Sb4Te3 (R-3m) was studied in r2SCAN+rVV10, where its magnetic moment equals 0.00 μB per formula unit. RbSiF5 (P21) was studied in r2SCAN+rVV10, where its magnetic moment equals 0.00 μB per formula unit. CuHgO2 (C2/m) was studied in GGA-PBEsol, where its magnetic moment equals 0.39 μB per formula unit. Zn2Ni3SnO8 (C2/m) was studied in r²SCAN, where its magnetic moment equals 4.00 μB per formula unit. ScIrH3 (Cmcm) was studied in GGA-PBEsol, where its magnetic moment equals 0.00 μB per formula unit. germanium(IV) selenide (Ibam) was studied in r2SCAN+rVV10, where its magnetic moment equals 0.00 μB per formula unit. Ag3SiS4 (I-42m) was studied in r²SCAN, where its magnetic moment equals 0.00 μB per formula unit. Ca2Zr7O16 (R-3) was studied in r²SCAN, where its magnetic moment equals 0.00 μB per formula unit.